{"compound": "ZrAgAu", "space_group": "P21/m", "method": "r²SCAN", "unit cell volume (Z = 2) [Å³]": 112.5}